Formula & Symmetry & Case & Functional & Remark & Result \\
\hline
FeMn intermetallic & Pmma & - & RPA@PBEsol & doubtful: it includes the strain energy of another functional's geometry & formation energy from the elements 0.1 eV/atom \\
Ba$_3$Bi$_2$TeO$_9$ & P-3c1 & geometry: r2SCAN & PBE0 & - & calculated smallest direct band-gap energy E$_g$,dir 3.95 eV \\
Y$_3$SiTe$_2$(105) & Immm & - & r2SCAN+rVV10 & - & work function φ 3.3 eV \\
strontium lanthanum silver sulfide SrLaAgS$_3$ & Pnma & - & r2SCAN+rVV10 & - & hydrostatic pressure coefficient of the energy gap -36.0 meV/GPa; calculated band-gap deformation potential dE_g/d ln V 1.82 eV; calculated V(∂E$_g$^dir/∂V) 1.82 eV; K 50.7 GPa \\
LaMoFe$_{11}$ intermetallic & Imm2 & - & r²SCAN & - & La-5d N(E$_F$) per eV per La atom 0.45; La-4f N(E$_F$) per eV per La atom 0.062; Mo-4d N(E$_F$) per eV per Mo atom 1.41; Fe-3d N(E$_F$) per eV per Fe atom 0.47 \\
Na2MgGeTe4 & I-42m & - & SCAN & doubtful: it includes the strain energy of another functional's geometry & formation energy from the elements -0.7 eV/atom \\
Pb (111)/monolayer GaS junction & - & - & r2SCAN+rVV10 & - & unrelaxed W$_{sep}$ 0.291 J/m²; vertical distance between the monolayer and the surface 3.41 angstrom; WF of the contact 3.89 eV; shift of the vacuum level caused by the 2D overlayer 0.149 eV \\
titanium cobalt nickel germanide Ti$_2$CoNiGe$_2$ & Pmc2$_1$ & - & PBEsol & - & softest optical mode frequency at q = 0 (negative if unstable) 100.7 cm^-1 \\
ordered Cd$_{0.75}$Zn$_{0.25}$O & Cmmm & - & HSE06 with spin–orbit coupling & - & σ/τ (undoped, 600 K) 0.00098 ×10¹⁸ per Ω m s; σ/τ (undoped, 900 K) 0.038 ×10¹⁸ per Ω m s \\
YMnGaO5 & Pbam & - & r2SCAN+U shifted to the HSE06 gap & - & refractive index in the long-wavelength limit 2.15; optical dielectric constant 4.63; RI at 589 nm 2.23; long-wavelength birefringence 0.127; 589 nm birefringence 0.151; V$_d$ 20 \\
LaNi$_2$Pt intermetallic & R-3m & - & r²SCAN & - & modulus of the nickel nuclear quadrupole coupling e²Qq/h 19.2 MHz; maximum nickel nuclear quadrupole resonance (NQR) frequency 9.60 MHz \\
SrP$_2$O$_6$ & P2$_1$/c & electrons as charge carriers & r2SCAN with spin–orbit coupling & - & S at carrier concentration 1e+18 cm⁻³ and T = 300 K -407 μV K⁻¹; S at carrier concentration 1e+19 cm⁻³ and T = 300 K -216 μV K⁻¹; S at carrier concentration 1e+20 cm⁻³ and T = 300 K -69 μV K⁻¹ \\
HgAlSCl(11-20) & P3m1 & film thickness 5.4 Å & MACE-MPA-0 (machine-learned potential) & - & γ$_{surf}$ 0.1 J/m² \\
TaIr$_2$Ga intermetallic & P4/mmm & neutral tantalum vacancy, 32-atom host supercell & TM & - & mean density of states in a window of roughly ±0.4 eV centred on E$_F$ 0.442 states/eV per atom \\
GeNTe & C2/m & - & r2SCAN+rVV10 & - & B/G 1.44; longitudinal speed of sound 2.72 km s⁻¹; v$_t$ 1.63 km s⁻¹; average speed of sound 1.81 km s⁻¹; Debye temp. 179 K; lower limit of lattice thermal conductivity 0.37 W m⁻¹ K⁻¹ \\
yttrium scandium aluminum nitride YScAlN$_3$ & P3m1 & under uniaxial strain of +0.8% in the [1-100] direction & PBEsol & - & softest optical mode frequency at q = 0 (negative if unstable) 144.6 cm^-1; κ$_l$,avg (300 K) 7.691 W m⁻¹ K⁻¹; κ$_L$ (⊥ c, 300 K) 7.913 W m⁻¹ K⁻¹; c-axis κ$_{lat}$ at room temperature 7.246 W m⁻¹ K⁻¹; average κ$_L$ at room temperature (isotopically pure) 7.692 W m⁻¹ K⁻¹ \\